PET-OMat-S (machine-learned potential) gives InGaAsBi [Pmm2] a unit cell volume (Z = 1) of 126.3 Å³ and a volume per atom of 31.58 Å³. DFT-PBEsol gives YB2C [Pbam] a unit cell volume (Z = 4) of 168.0 Å³. DFT-PBEsol predicts that A15 AlMo<sub>3</sub> has a unit cell volume (8 atoms) of 119.3 Å³. DFT-r2SCAN gives AgCl<sub>3</sub>Mg [R-3] a unit cell volume (hexagonal axes, Z = 6) of 669.7 Å³ and a volume per atom of 22.32 Å³. DFT-r2SCAN predicts that Cu<sub>4</sub>Sn<sub>2</sub>Th<sub>3</sub> [P-3m1] has a unit cell volume of 200.1 Å³ and a number of atoms in the cell of 9. DFT-PBEsol predicts that Ni2CuAl3 [Cmmm] has a unit cell volume (12 atoms) of 144.7 Å³. DFT-r2SCAN gives D019 Ir<sub>3</sub>W a unit cell volume of 115.5 Å³, a number of formula units Z of 2 and a volume per atom of 14.44 Å³. DFT-r2SCAN gives Mg<sub>2</sub>Sc<sub>3</sub>Y [P4/mmm] a unit cell volume of 151.9 Å³ and a number of formula units Z of 1. r2SCAN+rVV10 gives Bi2O2IBr [No. 99] a unit cell volume of 136.4 Å³ and a number of formula units Z of 1. mBEEF gives NiRhZn<sub>2</sub> [Fm-3m] a unit cell volume of 201.0 Å³, a number of atoms in the cell of 16 and a volume per atom of 12.56 Å³. SevenNet-l3i5 (machine-learned potential) predicts that Mg5HgSe3Te3 [P3m1] has a unit cell volume of 374.5 Å³ and a number of atoms in the cell of 12. DFT-PBEsol gives Al<sub>10</sub>Co<sub>8</sub>Li<sub>5</sub>Na [P4mm] a unit cell volume of 341.5 Å³ and a number of formula units Z of 1.